Simulation summary

Pb2CoN2 (I4/mmm) by MACE-MPA-0 (machine-learned potential) (remark: not the ground state) => unit cell volume (Z = 2) 167.0 Å³